Calculated properties

1. KLi3Np2S6 [C2/m]: r2SCAN net magnetic moment 0.0 μB/atom